Simulation summary

We ran DFT (r2SCAN) on V$_{4}$P$_{2}$N (space group Pbam) and found that its unscreened Drude plasma frequency ħω_p is 2.68 eV, its minimum Drude plasma frequency over polarization directions is 2.58 eV, its position of the lowest plasmon resonance is 21.47 eV, its −Re(ε)/Im(ε) at a wavelength of 633 nm is 0.04, its absorptance averaged over the solar spectrum in the opaque limit is 40 % and its VLT (10 nm film) is 20 %.